First-principles data

[r²SCAN] Ce2UPu3P6 (#12): μ_0M_s = 0.78 T, spin polarization at the Fermi level = 83 %
[r²SCAN+rVV10] Cd3BeTe4 (#215): single-axis rms displacement u_rms (Cd, 0 K) = 0.047 Å, single-axis rms displacement u_rms (Be, 0 K) = 0.076 Å, single-axis rms displacement u_rms (Te, 0 K) = 0.041 Å